Calculated properties

1. pyrochlore Lu2Ti2O7 in Fd-3m, +1% biaxial strain in the (001) plane: r2SCAN frequency of the lowest Γ-point optical mode (negative values denote imaginary frequencies) -34.93 cm-1, ε_∞ (isotropic average) 5.480, orientationally averaged refractive index in the long-wavelength limit 2.341, linear birefringence (e-ray index minus o-ray index) -0.015
2. Sr2Ge4Te5S in C2/m: r2SCAN frequency of the lowest Γ-point optical mode (negative values denote imaginary frequencies) -132.5 cm-1